Calculated properties

Q: What does DFT (r2SCAN) give for Fr$_{2}$Ag$_{4}$Cu$_{2}$Te$_{3}$S (space group Cm, monoclinic)?
A: The unit cell volume is 882.6 Å³ and the number of formula units Z is 2.

Q: What does EAM (force field) give for TaMo5 (space group Cmmm)?
A: The volume of the conventional unit cell (Z = 2) is 191.3 Å³ and the volume per atom is 15.94 Å³.

Task: estimate the MACE-MPA-0 (machine-learned potential) result for CaZnSO (space group Pmm2, orthorhombic).
Answer: unit cell volume (8 atoms) 140.2 Å³

Q: What does PET-OMat-S (machine-learned potential) give for rock-salt CaTe (space group Fm-3m)?
A: The volume of the conventional unit cell (Z = 4) is 262.1 Å³.

Task: estimate the DFT (r2SCAN) result for Th$_{2}$Al$_{2}$C$_{3}$ (space group Pnnm, orthorhombic).
Answer: cell volume V (Z = 2) 221.2 Å³ and volume per atom 15.80 Å³

Q: What does DFT-PBE give for In$_{3}$AlAs$_{4}$ (space group P3m1, trigonal)?
A: The conventional cell volume (8 atoms) is 224.2 Å³.

Q: What does r2SCAN+rVV10 give for CoScVS4 (space group P3)?
A: The conventional cell volume (Z = 6) is 797.6 Å³.

Task: estimate the r2SCAN+U result for Mn2TiIrO6 (space group R3).
Answer: conventional cell volume (hexagonal axes) 328.5 Å³ and number of atoms in the cell 30

Q: What does DFT (r2SCAN) give for Al$_{3}$Y$_{3}$AgCuCd (space group P$\bar{6}$, hexagonal)?
A: The unit cell volume is 188.7 Å³ and the number of formula units Z is 1.

Task: estimate the DFT-PBE result for Sn$_{5}$S$_{2}$Se$_{3}$ (space group R$\bar{3}$m, rhombohedral).
Answer: unit-cell volume (hexagonal axes, 30 atoms) 799.1 Å³

Task: estimate the DFT-PBEsol result for Fe$_{6}$CoPt$_{5}$ (space group P4/mmm, tetragonal).
Answer: cell volume V 155.8 Å³ and number of atoms in the cell 12

Q: What does rev-vdW-DF2 give for GePBr (space group C2)?
A: The volume of the unit cell is 333.0 Å³ and the number of atoms in the cell is 12.

Q: What does DFT (r2SCAN) give for Sb$_{2}$GaPAs$_{2}$ (space group Imm2, orthorhombic) (remark: doubtful: it relaxed to a cell whose proportions differ from the given one's by over 8%)?
A: The unit-cell volume (Z = 2) is 337.8 Å³.

Task: estimate the DFT-PBEsol result for InGa$_{2}$Al (space group Pmmm, orthorhombic).
Answer: volume of the unit cell 78.25 Å³, number of atoms in the cell 4 and volume per atom 19.56 Å³

Task: estimate the DFT (r2SCAN) result for Si$_{35}$BC$_{35}$N (space group P31m, trigonal).
Answer: unit cell volume (Z = 1) 736.6 Å³

Task: estimate the DFT (r2SCAN) result for the vanadium technetium boride V₃TcB₄ (space group Imm2, No. 44).
Answer: cell volume (Z = 2) 146.2 Å³